First-principles data

1. Bi2Mo3O12 (space group P21/c): r²SCAN0 conventional cell volume 953.4 Å³, number of atoms in the cell 68, volume per atom 14.02 Å³
2. C$_{16}$H$_8$Br$_2$As$_2$O$_2$ (space group No. 14): r²SCAN+D3(BJ) (remark: doubtful: the cells may differ in a second way, such as a distortion that only some of them made, so their differences needn't come from the stated change) conventional cell volume (60 atoms) 720.6 Å³, volume per atom 12.01 Å³
3. Hg5ZnSTe5 (space group P3m1): r²SCAN conventional cell volume (12 atoms) 392.5 Å³
4. TlBiCl$_6$ (space group No. 149): rVV10 conventional cell volume (8 atoms) 237.2 Å³, volume per atom 29.65 Å³
5. Hf3Nb3C4 (space group P3m1): MACE-MPA-0 (machine-learned potential) conventional cell volume 143.2 Å³, number of atoms in the cell 10
6. Ti$_4$Ru$_3$Pt (space group No. 47): r²SCAN conventional cell volume (8 atoms) 117.5 Å³, volume per atom 14.69 Å³
7. La2Mg2Te5 (space group P-4m2): r²SCAN+rVV10 conventional cell volume 2494 Å³, number of formula units Z 8
8. SrAuZn (space group No. 62): SOGGA conventional cell volume (12 atoms) 271.2 Å³